Simulation summary

According to r²SCAN+rVV10, the (101) face of BeCdSn2As4 (I-4) (top layer a half layer of Cd, then As, from the bulk band edges) has a surface ionization energy of 4.8 eV.